Computed values

When a (102)-oriented surface of Ru3Si in P4/mmm, tetragonal (slab: large) is calculated with RPBE, the adsorption energy of F by RPBE is -0.52 eV.